First-principles data

Within r2SCAN+rVV10, the Fm-3m Au(100)/Pnma SrRuO3(010) interface is found to have a work of separation of 1.49 J/m², a shortest distance across of 2.28 Å and a contact potential of 0.536 eV.
the Im-3m Li(100)/P4/mbm Nb3Si2(100) interface was studied in r2SCAN+rVV10, where its work of separation equals 2.17 J/m², its shortest distance across equals 2.48 Å and its contact potential equals -1.34 eV.
the Pm-3m SrTiO3(100)/I-4 ZnGa2Se4(100) interface was studied in r2SCAN+rVV10, where its work of separation equals 0.32 J/m², its shortest distance across equals 3.04 Å and its interface dipole equals -0.66 eV.
AgMg(110) deposited on W-terminated tungsten carbide-structured WC(0001) was studied in r2SCAN+rVV10, where its work of separation equals 3.06 J/m², its work of adhesion (at most twice the metal's surface energy) equals 2.18 J/m², its contact angle equals 0 degrees and its spacing equals 2.42 Å.
the Fm-3m Cu(100)/Fm-3m ScAs(100) interface was studied in r2SCAN+rVV10, where its work of separation equals 2.03 J/m², its shortest distance across equals 2.49 Å and its contact potential equals 0.338 eV.
the Fd-3m ScNi2(100)/Fm-3m CaO(100) interface was studied in r2SCAN+rVV10 (remark: this method failed a lab check: work of separation), where its work of separation equals 1.88 J/m².
Within r2SCAN+rVV10, the P31c Ge3N4(10-10)/I-42d CuInSe2(110) interface is found to have a work of separation of 1.41 J/m², a shortest distance across of 1.85 Å and an interface dipole of 0.361 eV.
the I4/mmm ZrH2(101)/Cmc21 WP2(111) interface was studied in r2SCAN+rVV10, where its work of separation equals 2.40 J/m², its shortest distance across equals 1.86 Å and its contact potential equals -0.77 eV.
Within r2SCAN+rVV10, the Pm-3n W(100)/I-42m Zr3GeO8(001) interface (remark: this method failed a lab check: work of separation) is found to have a work of separation of 2.88 J/m².
Within r2SCAN+rVV10, Cmcm ZrSi(001) on P63/mmc NbSe2(0001) is found to have a work of separation of 1.52 J/m², a shortest distance across of 2.52 Å and a contact potential of -2.14 eV.
Within r2SCAN+rVV10, Fm-3m ScS(100) on Pm-3m Fe4N(100) is found to have a work of separation of 2.21 J/m², a shortest distance across of 2.55 Å and a contact potential of -1.44 eV.
Within r2SCAN+rVV10, the Pm-3m YAg(100)/Fd-3m ZnCr2O4(100) interface (remark: this method failed a lab check: work of separation) is found to have a work of separation of 3.98 J/m².
C2/m BiS2(10-1) on F-43m CdS(100) was studied in r2SCAN+rVV10, where its work of separation equals 1.02 J/m², its shortest distance across equals 2.46 Å and its interface dipole equals -0.00719 eV.
Cr(110) deposited on TiAl-terminated antiperovskite-structured Ti3AlC(001) was studied in r2SCAN+rVV10, where its work of separation equals 3.33 J/m², its work of adhesion (at most twice the metal's surface energy) equals 3.33 J/m², its contact angle equals 86.5 degrees and its spacing equals 2.26 Å.
Within r2SCAN+rVV10, the Fm-3m NaCl(100)/R-3m Al4C3(0001) interface is found to have a work of separation of 0.310 J/m², a shortest distance across of 2.84 Å and an interface dipole of -0.399 eV.
F-43m SiC(110) on R-3c LaAlO3(11-20) was studied in r2SCAN+rVV10, where its work of separation equals 3.23 J/m², its shortest distance across equals 1.68 Å and its interface dipole equals 1.95 eV.